| Crystal | Space group | System | Functional | Size of cubic forces relative to harmonic forces in per cent for classical thermal motion | Four-phonon percentage of the total scattering rate of heat-carrying phonons | Tunnelling contribution as a percentage of thermal conductivity |
|---|---|---|---|---|---|---|
| rhombohedral Bi<sub>2</sub>NiAlO<sub>6</sub> | No. 146 | temp. 600 K | r2SCAN+U | 22 | 11 | 25 |
| monoclinic In<sub>3</sub>AsSe<sub>3</sub> | No. 8 | temp. 300 K | r2SCAN+rVV10 | 19 | 32 | 3 |
| rhombohedral Sr<sub>3</sub>ErRhO<sub>6</sub> | No. 167 | temp. 600 K | r2SCAN | 20 | 8 | 18 |
| RbGdO2 | R-3m | at 300 K | r2SCAN | 18 | 14 | 2 |
| rhombohedral GaRhF<sub>6</sub> | No. 148 | temp. 300 K | r2SCAN | 17 | 6 | 2 |
| CuInSnS4 | Imma | at 300 K | r2SCAN | 19 | 10 | 5 |
| monoclinic CuCdAlS<sub>3</sub> | No. 8 | temp. 300 K | r2SCAN | 20 | 19 | 2 |
| Mn3B7O13F | R3c | at 300 K | r2SCAN+U | 10 | 4 | 6 |
| monoclinic LaAgGeTe<sub>3</sub> | No. 11 | temp. 300 K | r2SCAN+rVV10 | 24 | 11 | 21 |
| orthorhombic Na<sub>2</sub>CaVO(PO<sub>4</sub>)<sub>2</sub> | No. 62 | temp. 300 K | r2SCAN+U | 15 | 11 | 28 |
| monoclinic Ca<sub>2</sub>PtAlO<sub>6</sub> | No. 14 | temp. 300 K | r2SCAN | 15 | 6 | 5 |
| hexagonal LaMg<sub>2</sub>ZnP<sub>3</sub> | No. 194 | temp. 300 K | r2SCAN | 19 | 6 | 1 |
| hexagonal LuGaO<sub>3</sub> | No. 185 | temp. 300 K | r2SCAN | 15 | 3 | 4 |
| huntite-type neodymium aluminium borate | - | temp. 300 K | r2SCAN | 11 | 7 | 6 |
| alpha-B | R-3m | at 300 K | r2SCAN | 12 | 1 | 0.00 |
| La6MnGe2S14 | P3 | at 300 K | r2SCAN | 17 | 5 | 12 |